1. tetragonal lanthanum oxyiodide (space group P4/nmm), at 600 K: r2SCAN+rVV10 a-axis lattice thermal conductivity of a single 100 nm grain 3.1 W/(m K), grain-interior phonon thermal conductivity parallel to b at 100 nm grain size 3.1 W/(m K), phonon thermal conductivity in the c direction inside one 100 nm grain 0.48 W/(m K)
2. orthorhombic ScNiRu(101) (space group Imma), terminated by Sc over NiRu2: DFT (r2SCAN) work function Φ 2.41 eV
3. two-layer pseudowollastonite (CaSiO3) (space group C2/c): DFT (r2SCAN) formation energy from the elements -3.26 eV/atom; vs experiment: formation enthalpy = -1631 kJ/mol (α-wollastonite, 298 K, α denotes the high-temperature form)
4. triclinic Ag4PdF7 (space group P1): hybrid DFT (HSE06) calculated smallest valence-to-conduction band separation at the same k-point 1.47 eV
5. AuAl (space group P6/mmm): MACE-MPA-0 (machine-learned potential) softest optical mode frequency at q = 0 (negative if unstable) -64.76 cm-1
6. monoclinic TaO(AsO4) (space group C2): TASK calculated bandgap energy 4.23 eV
7. Ba2As6O11 (space group P1): DFT (r2SCAN) (remark: without LO-TO splitting) highest phonon wavenumber at q = 0 (without LO–TO splitting) 833 cm-1
8. junction between Zn0.375Mg0.625S0.4375Te0.5625 and InAs, (110) orientation, at the in-plane lattice constant of InAs: HSE06+SOC valence band offset ΔEv (positive if lower in the second layer) -0.645 eV, calculated energy gap of the first layer 2.171 eV, calculated energy gap of the second layer 0.300 eV